PET-OMat-S (machine-learned potential) run on orthorhombic VWMoGe6 (Fmm2), (100) face, 4.6 Å film finished: surface formation energy = 1.29 J/m²
DFT-r2SCAN run on monoclinic Zn4V2O9 (P21), (001) face finished: surface formation energy = 0.96 J/m²
DFT-PBEsol run on tetragonal Sc2S (P4/nmm), (101) face, 10.1 Å film finished: surface formation energy = 1.39 J/m²
r2SCAN+rVV10 run on orthorhombic InGe2P (Pmn21), (101) face (remark: may be polar) finished: surface formation energy = 1.05 J/m²
DFT-PBEsol run on rutile-type WO2, (101) face, 7.1 Å film (remark: doubtful: the cells may differ in a second way, such as a distortion that only some of them made, so their differences needn't come from the stated change) finished: surface formation energy = 1.73 J/m²
DFT-r2SCAN run on orthorhombic BiNbO4 (Pnna), (100) face finished: surface formation energy = 0.80 J/m²
DFT-r2SCAN run on orthorhombic Y3Zn9Al2 (Immm), (100) face, terminated by Y3Zn9Al2 over Y3Zn9Al2 finished: surface formation energy = 1.35 J/m²
DFT-r2SCAN run on wolframite-type GaNbO4, (11-1) face finished: surface formation energy = 0.93 J/m²
DFT-HSE06 run on tetragonal Cs2AgBiCl6 (I4/m), (100) face, 15.1 Å film (remark: doubtful: it includes the strain energy of another functional's geometry) finished: surface formation energy = 0.20 J/m²
DFT-r2SCAN run on monoclinic Co2Pt (C2/m), (100) face, terminated by half a layer of Co over CoPt finished: surface formation energy = 2.26 J/m²
DFT-r2SCAN run on monoclinic Pt2V8O15 (C2/c), (11-1) face (remark: perhaps lowered by a distortion) finished: surface formation energy = 0.92 J/m²
r2SCAN+rVV10 run on monoclinic MnSnI4 (C2/m), (111) face finished: surface formation energy = 0.19 J/m²
DFT-r2SCAN run on 4H-SiC (P63mc), (21-30) surface finished: surface formation energy = 3.15 J/m² [experiment: SiC (phase not stated): mean surface energy 2.8 J/m² (ceramic)]
r2SCAN+rVV10 run on PF3 (Pnma), (120) surface finished: surface formation energy = 0.09 J/m²
HSE12s run on orthorhombic HfNiGe (Pnma), (010) face, 9.6 Å film (remark: doubtful: it includes the strain energy of another functional's geometry) finished: surface formation energy = 2.34 J/m²
DFT-r2SCAN run on orthorhombic Sc3Fe2Si3 (Cmcm), (100) face, terminated by Sc3Fe2Si3 over Sc3Fe2Si3 finished: surface formation energy = 2.02 J/m²
DFT-r2SCAN run on tetragonal Be4P2S (I-4m2), (105) face finished: surface formation energy = 0.86 J/m²
r2SCAN+rVV10 run on tetragonal CoPt2 (I41/amd), (001) face, 17.2 Å film (remark: doubtful: it includes the strain energy of another functional's geometry) finished: surface formation energy = 2.67 J/m²
DFT-r2SCAN run on orthorhombic Bi2O2S (Pnnm), (110) face, terminated by Bi over O finished: surface formation energy = 0.48 J/m²
r2SCAN+rVV10 run on anti-Th3P4-type Pr4Bi3, (100) face, terminated by half a layer of Bi over 2 Pr finished: surface formation energy = 1.00 J/m²
r2SCAN+rVV10 run on orthorhombic GaSb (Pbam), (100) face finished: surface formation energy = 0.51 J/m²
PET-MAD-S 1.6 (machine-learned potential) run on orthorhombic Pb4CdS5 (Immm), (100) face, 4.1 Å film (remark: doubtful: the cells may differ in a second way, such as a distortion that only some of them made, so their differences needn't come from the stated change) finished: surface formation energy = 0.23 J/m²
DFT-r2SCAN run on orthorhombic YCuO3 (Pbcm), (010) face, terminated by YO2 over Cu finished: surface formation energy = 1.21 J/m²
DFT-r2SCAN run on rhombohedral Sc4Hf3ZrFe16 (R3m), (01-12) face finished: surface formation energy = 2.38 J/m²